{"compound": "CsHgBrI2", "space_group": "P21/m", "system": "(010) surface, 6.7 Å film", "method": "r²SCAN", "surface ionization energy [eV]": 6.52}
{"compound": "TlCrVI6", "space_group": "P312", "system": "(11-20)-oriented surface, 14.2 Å thick", "method": "GGA-PBEsol", "surface ionization energy [eV]": 4.91}
{"compound": "CdGeO3", "space_group": "C2/c", "system": "(001) surface, 7.9 Å film", "method": "mBEEF", "surface ionization energy [eV]": 6.90}
{"compound": "AgInTeSe", "space_group": "Cc", "system": "(11-1)-oriented surface, terminated by Ag over Se, from the bulk band edges", "method": "HSE", "surface ionization energy [eV]": 5.74}
{"compound": "zircon ScVO4", "system": "(110)-oriented surface, terminated by 2 O over ScV, from the bulk band edges", "method": "HSE", "surface ionization energy [eV]": 8.96}
{"compound": "RbYO2", "space_group": "R-3m", "system": "(10-11)-oriented surface, terminated by half a plane of Rb over O, from the bulk band edges", "method": "HSE", "surface ionization energy [eV]": 3.74}
{"compound": "trirutile-type MgTa2O6", "system": "(101)-oriented surface, terminated by O over half a plane of Mg and O, from the bulk band edges", "method": "HSE", "surface ionization energy [eV]": 7.64}
{"compound": "CdZnSn2As4", "space_group": "I-4", "system": "(110)-oriented surface, terminated by ZnSnAs2 over As, from the bulk band edges", "method": "r2SCAN+rVV10", "surface ionization energy [eV]": 5.11}